Simulation summary

Formula	Symmetry	System	Functional	Result
rhombohedral Ti3W4	R-3m	(0001) face, film thickness 12.7 Å	BEEF-vdW	surface energy 3.18 J/m²
Cu5AuGa2Al4O12	P2/m	N on O's site	r²SCAN, against HSE06's band edges	defect's deepest level, from the nearer band edge 0.54 eV; dopant acceptor level above the valence-band top 0.54 eV
orthorhombic NaO6ScSe2	Pnma	-	r2SCAN	field gradient Vzz (Na) -0.32 ×10²¹ V/m²; field gradient's asymmetry (Na) 0.61; quadrupole coupling size (Na) 0.808 MHz; highest NQR line (Na) 0.428 MHz; field gradient Vzz (Sc) -1.25 ×10²¹ V/m²; field gradient's asymmetry (Sc) 0.01
Li2LaCeSe4	P2/m	-	HSE06	calculated least direct gap 2.37 eV